Computed values

Pm-3n V3Si(100) on Cmce Ba5Sb4(100) was studied in r²SCAN+rVV10 with HSE06 band edges (remark: this method failed a lab check: a barrier's change between two metals on one substrate), where its electron barrier equals 0.236 eV and its hole barrier equals 0.478 eV.